Simulation summary

According to r2SCAN, MgZrAu2Si2 in P-6m2 has a unit cell volume (6 atoms) of 105.2 Å³.
At the PBEsol level, Fe2Sb2SeS in P-1 shows a unit cell volume of 200.8 Å³, a number of formula units Z of 2 and a volume per atom of 16.74 Å³.
According to PBE, Ga5AlN6 in Cm has a unit cell volume (24 atoms) of 280.4 Å³.
At the PBE level, CuAu-ordered Ga2AsP in P-4m2 shows a unit cell volume of 88.91 Å³ and a number of formula units Z of 1.